Computed values

When KLaRu$_2$O$_6$ (space group P4/mmm) is calculated with PBE (remark: doubtful), the maximum local spin moment is 0.198 μB.

We ran LDA on MnS (space group R-3m) and found that its maximum local spin moment is 4.453 μB. Measurements on MnS (α, Fm-3m) find an ordered moment of 5 μB (for Mn, 4.2 K).

We ran r²SCAN on LiZnCrF6 (space group P-31c) and found that its maximum local spin moment is 2.870 μB.

We ran PBE on NaLiVO$_2$ (space group Pm) (remark: doubtful) and found that its maximum local spin moment is 1.783 μB.

When CuCoW$_2$O$_8$ (space group C2/c) is calculated with PBE+U, the maximum local spin moment is 2.740 μB.